DFT results

Calculations on In2BiSbS6 in Pmn21 with DFT-r2SCAN yield a volume of the conventional unit cell of 492.3 Å³ and a number of atoms in the cell of 20.

Calculations on Sb7(AsF6)F34 in P-1 with rev-vdW-DF2 yield a volume of the conventional unit cell (48 atoms) of 705.1 Å³ and a volume per atom of 14.69 Å³.

With DFT-r2SCAN, we obtain for BaNb4O6 in P4/mmm a volume of the conventional unit cell (Z = 1) of 144.3 Å³.

Calculations on mercury sulfide in Pm-3m with PET-OMAD-S (machine-learned potential) yield a volume of the conventional unit cell of 38.48 Å³ and a number of formula units Z of 1.

Calculations on Y2PH3 in P-3m1 with r2SCANh yield a volume of the conventional unit cell (6 atoms) of 79.38 Å³ and a volume per atom of 13.23 Å³.

With DFT-PBEsol, we obtain for Co4Pt in I4/m a volume of the conventional unit cell (10 atoms) of 114.6 Å³ and a volume per atom of 11.46 Å³.

With DFT-PBEsol, we obtain for NaTl3Br4 in Cmmm a volume of the conventional unit cell of 531.6 Å³ and a number of formula units Z of 2.

Calculations on Ge4AsP3 in I4mm with r2SCAN+SOC yield a volume of the conventional unit cell of 295.6 Å³, a number of formula units Z of 2 and a volume per atom of 18.47 Å³.

Calculations on Nb2W2CN3 in Pmm2 with PET-OMAD-S (machine-learned potential) yield a volume of the conventional unit cell (8 atoms) of 83.91 Å³.

With DFT-r2SCAN, we obtain for copper(I) tetraiodomercurate(II) in P-42m a volume of the conventional unit cell (Z = 1) of 235.3 Å³.

Calculations on Al2CuAgO4 in P-6m2 with MACE-MPA-0 (machine-learned potential) yield a volume of the conventional unit cell (8 atoms) of 87.38 Å³.

With DFT-r2SCAN, we obtain for HfCuGe2 in P4/nmm a volume of the conventional unit cell (Z = 2) of 129.1 Å³ and a volume per atom of 16.14 Å³.

Calculations on ZnSn4SeTe4 in I4mm with PET-OMat-S (machine-learned potential) yield a volume of the conventional unit cell of 605.8 Å³ and a number of atoms in the cell of 20.

With DFT-PBEsol, we obtain for La3SnC in I4mm a volume of the conventional unit cell (10 atoms) of 275.5 Å³ and a volume per atom of 27.55 Å³.

With DFT-r2SCAN, we obtain for RbCa2Nb3O10 in P4/mmm a volume of the conventional unit cell of 229.8 Å³, a number of atoms in the cell of 16 and a volume per atom of 14.36 Å³.

With DFT-r2SCAN, we obtain for MgB2 in I41/amd a volume of the conventional unit cell (12 atoms) of 112.1 Å³.

Calculations on Ra2YPaO6 in Fm-3m with DFT-r2SCAN yield a volume of the conventional unit cell (40 atoms) of 696.4 Å³.

Calculations on Ti4SiC2 in P63/mmc with DFT-r2SCAN yield a volume of the conventional unit cell of 182.0 Å³ and a number of formula units Z of 2.

With r2SCAN+rVV10, we obtain for CrNb3C2N2 in P3m1 a volume of the conventional unit cell of 83.14 Å³ and a number of formula units Z of 1.

With DFT-r2SCAN, we obtain for half-Heusler ZrCoBi a volume of the conventional unit cell of 236.5 Å³ and a number of atoms in the cell of 12.

With DFT-PBEsol, we obtain for In2CoNiSn2 in R3m a volume of the conventional unit cell (hexagonal axes) of 343.5 Å³ and a number of formula units Z of 3.

With DFT-r2SCAN, we obtain for In2Ge3N4 in P21/m a volume of the conventional unit cell of 1106 Å³, a number of atoms in the cell of 72 and a volume per atom of 15.36 Å³.

Calculations on rubidium auride in Pm-3m with CHGNet 0.3.0 (machine-learned potential) yield a volume of the conventional unit cell (2 atoms) of 74.48 Å³ and a volume per atom of 37.24 Å³.

Calculations on WNi6Sn in P4/mmm with DFT-PBEsol yield a volume of the conventional unit cell (8 atoms) of 96.15 Å³.

Calculations on Li2CoNi3Ge2 in P-4m2 with DFT-r2SCAN yield a volume of the conventional unit cell (8 atoms) of 88.56 Å³ and a volume per atom of 11.07 Å³.

Calculations on KZrO3 in C2/m with DFT-r2SCAN yield a volume of the conventional unit cell (20 atoms) of 289.8 Å³ and a volume per atom of 14.49 Å³.

Calculations on Y2Mn2AlSb in Amm2 with MACE-MPA-0 (machine-learned potential) yield a volume of the conventional unit cell (12 atoms) of 257.5 Å³ and a volume per atom of 21.46 Å³.

With AM05, we obtain for nickel in I4/mmm a volume of the conventional unit cell of 20.87 Å³ and a number of atoms in the cell of 2.

With DFT-r2SCAN, we obtain for 6H-Ba3ErRu2O9 a volume of the conventional unit cell of 432.9 Å³ and a number of formula units Z of 2.

With DFT-r2SCAN, we obtain for Sr2Mg3Ag in R-3m a volume of the conventional unit cell (hexagonal axes, Z = 3) of 523.1 Å³ and a volume per atom of 29.06 Å³.

Calculations on CePbSc2O6 in R32 with SevenNet-0 (machine-learned potential) yield a volume of the conventional unit cell (hexagonal axes, 30 atoms) of 405.9 Å³.

With DFT-PBEsol, we obtain for Cu2Al3 in P-3m1 a volume of the conventional unit cell (5 atoms) of 72.60 Å³.